Simulation summary

With DFT-r2SCAN, we obtain for a self-trapped electron in Li2(OH)I [Pnma] (remark: no self-trapped carrier was found) a trapping energy of 0.00 eV.
Calculations on a small electron polaron in copper gallium aluminum selenide Cu2GaAlSe4 [I-42m, tetragonal] with DFT-r2SCAN (remark: no self-trapped carrier was found) yield a trapping energy of 0.00 eV.
Calculations on a small electron polaron in Ga2Cu2Se3S [C2, monoclinic] with DFT-r2SCAN (remark: no self-trapped carrier was found) yield a trapping energy of 0.00 eV.
Calculations on a self-trapped hole polaron in La3ONS2 [C2/m, monoclinic] with DFT-r2SCAN yield a trapping energy of 0.29 eV, a level above valence band of 0.85 eV, a distortion energy of 0.56 eV and a hopping barrier of 0.11 eV.
With r2SCAN+rVV10, we obtain for a self-trapped hole in CsErZnSe3 [Cmcm] (remark: no self-trapped carrier was found) a trapping energy of 0.00 eV.
Calculations on a self-trapped hole in In2(CN2)3 [R-3c] with DFT-r2SCAN yield a trapping energy of 0.27 eV, a level above valence band of 1.03 eV, a distortion energy of 0.76 eV and a hopping barrier of 0.07 eV.
Calculations on a small electron polaron in cadmium telluromolybdate [P-421m, tetragonal] with r2SCAN+rVV10 yield a trapping energy of 0.66 eV, a level below conduction band of 1.62 eV, a distortion energy of 0.96 eV and a hopping barrier of 0.33 eV.